Simulation summary

formula & space group & method & constant-volume heat capacity at 50 K [J/(mol K)] & constant-volume heat capacity at 100 K [J/(mol K)] & constant-volume heat capacity at 200 K [J/(mol K)] & constant-volume heat capacity at 298 K [J/(mol K)] & constant-volume heat capacity at 600 K [J/(mol K)] & constant-volume heat capacity at 1000 K [J/(mol K)] \\
\hline
orthorhombic PdNa2S2 & Cmc21, No. 36 & r2SCAN meta-GGA & 32.0 & 73.5 & 106.0 & 115.5 & 122.5 & 124.0 \\